Simulation summary

Q: What does GGA-PBEsol give for Hf$_2$N$_2$O in No. 139?
A: The shear modulus (Hill average) is 43.69 GPa, the Young's modulus (Hill average) is 120.8 GPa, the Poisson's ratio (Hill average) is 0.382, the longitudinal speed of sound in a polycrystal is 5.405 km/s, the transverse speed of sound in a polycrystal is 2.362 km/s and the elastic Debye temperature is 308.8 K.